First-principles data

strontium cobalt gallium silicide (Sr$_2$Co$_4$GaSi$_3$) [P4mm] by DFT (PBEsol) -> mass density 5.78 g/cm3, E$_{hull}$ (compound itself excluded from the hull) 47 meV per atom, DOS(E$_F$) 0.41 per eV per atom
In$_2$Se$_2$TeS [C2/m], periodic 2/2 multilayer by r2SCAN meta-GGA -> mass density 5.596 g/cm3, average nearest-neighbour interatomic distance 2.604 angstrom, lattice parameter a 14.43 angstrom, length of lattice vector b 3.991 angstrom, lattice constant c 11.45 angstrom, conventional-cell β 99.81 degrees
Sc3Zr3Si2P4S24Cl [P1] by r2SCAN meta-GGA -> mass density 2.54 g/cm3, E$_{hull}$ (compound itself excluded from the hull) 25 meV per atom, cohesive energy of the solid 4.49 eV per atom
amorphous Al76Hf24 oxide by r2SCAN+rVV10 (remark: a learned potential made the glass) -> ρ 5.03 g/cm3
aluminum vanadium oxide (AlV$_2$O$_5$) [C2/c] by r2SCAN+U -> mass density 3.78 g/cm3, E$_{hull}$ (compound itself excluded from the hull) 95 meV per atom
non-crystalline Hf$_{0.62}$Nb$_{0.23}$Sc$_{0.1}$Zr$_{0.05}$O$_{2.065}$ by r2SCAN+rVV10 (remark: a learned potential made the glass) -> ρ 7.48 g/cm3
Mg$_4$Al$_{11}$Ge$_4$BN$_{20}$ [P1] by r2SCAN meta-GGA -> mass density 3.81 g/cm3, E$_{hull}$ (compound itself excluded from the hull) 59 meV per atom, cohesive energy of the solid 5.30 eV per atom
non-crystalline As$_{26}$Ge$_{20}$Se$_{54}$ by r2SCAN+rVV10 (remark: a learned potential made the glass) -> ρ 4.29 g/cm3
Ba-Sr-Ca compound BaSr$_6$Ca$_2$ [C2/m] by r2SCAN meta-GGA -> mass density 2.51 g/cm3
Mg$_4$In$_2$O$_6$(O$_2$) [P$\bar{1}$] by r2SCAN meta-GGA -> mass density 4.98 g/cm3, E$_{hull}$ (compound itself excluded from the hull) 104 meV per atom, cohesive energy of the solid 4.71 eV per atom
magnesium titanium tantalum nitride (Mg$_4$Ti$_2$Ta$_3$N$_9$) [C2/m] by r2SCAN meta-GGA -> mass density 7.84 g/cm3, E$_{hull}$ (compound itself excluded from the hull) 61 meV per atom, cohesive energy of the solid 6.04 eV per atom, DOS(E$_F$) 0.28 per eV per atom
LaScGe$_2$O$_7$ [C2] by r2SCAN meta-GGA -> mass density 4.85 g/cm3, E$_{hull}$ (compound itself excluded from the hull) 10 meV per atom, cohesive energy of the solid 6.02 eV per atom
non-crystalline Si$_{0.59}$Y$_{0.41}$O$_x$N$_y$ (N/(N+O) = 0.29) by a learned potential -> ρ 3.837 g/cm3, number density (ρ$_N$) 76.861 atoms/nm³, average cation coordination 5.075
Cs$_8$CrO$_5$(N$_3$)$_3$F [P1] by r2SCAN+rVV10 -> mass density 3.95 g/cm3, cohesive energy of the solid 3.99 eV per atom
Sc-Ti-Pt compound Sc$_2$TiPt$_3$ [P4/mmm] by r2SCAN+rVV10 -> mass density 11.79 g/cm3, E$_{hull}$ (compound itself excluded from the hull) 73 meV per atom, cohesive energy of the solid 6.42 eV per atom, DOS(E$_F$) 0.71 per eV per atom
sodium thallium cadmium selenide (NaTlCdSe$_2$) [C2/m] by DFT (PBEsol) -> mass density 5.994 g/cm3, average nearest-neighbour interatomic distance 2.801 angstrom, lattice parameter a 16.99 angstrom, length of lattice vector b 4.470 angstrom, lattice constant c 8.287 angstrom, conventional-cell β 118.8 degrees